Calculated properties

cubic MoMn₃N₄ [P-43m] / r2SCAN / magnetization M: 0.00 μB/atom
Sr7LaPt2 [C2/m], (110) surface / r2SCAN / surface energy: 0.34 J m⁻²
C4H12Cl9NW3 [P-3m1] / r2SCAN+rVV10 / per-atom electron population of the occupied C(2p) states: 3.1 / band center ε_2p − E_VBM of occupied C states: -6.32 eV / per-atom electron population of the occupied Cl(3p) states: 5.3 / band center ε_3p − E_VBM of occupied Cl states: -4.20 eV
monoclinic PdAgO₂ [P2/m] / r2SCAN + spin-orbit coupling (remark: The undoped crystal's own electrons and holes change the coefficient by 10 μV/K or more up to 10¹⁸ per cm³ at 300 K, up to 10²⁰ at 600 K and up to 10²¹ at 900 K, and the second set's often at heavier doping and lower temperature too. Those values, of which some even have their sign reversed, hang on the gap, and on giving electrons and holes the same relaxation time. r2SCAN usually makes a gap too narrow. HSE06 gives these bands a gap of 1.23 eV) / intrinsic thermopower along the third most conductive direction at 300 K: 141 uV/K / intrinsic thermopower along the third most conductive direction at 600 K: 77 uV/K / intrinsic thermopower along the third most conductive direction at 900 K: 45 uV/K